We ran HISS+SOC on Mo7Ta (P4/mmm, tetragonal) and found that its theoretical energy gap is 0.0 eV.
When positive charge carriers (holes) in InCuSiTe4 (I-4, tetragonal) is calculated with r2SCAN + SOC (remark: The undoped crystal's own electrons and holes change the coefficient by 10 μV/K or more up to 10¹⁸ per cm³ at 900 K, and the second set's often at heavier doping and lower temperature too. Those values hang on the gap, and on giving electrons and holes the same relaxation time. r2SCAN usually makes a gap too narrow. HSE06 gives these bands a gap of 1.51 eV), the highest power factor normalised by the relaxation time at 300 K with a Seebeck coefficient of magnitude no less than 100 microvolts per K is 6.0 ×10¹⁰ W/(m K² s).